Calculated properties

Y16InSi11 (P-4), dilute In solute by r2SCAN -> dopant heat of solution ΔH_sol -0.24 eV, dopant solution energy at the solubility limit 0.66 eV, volume change per dopant atom 9.8 Å3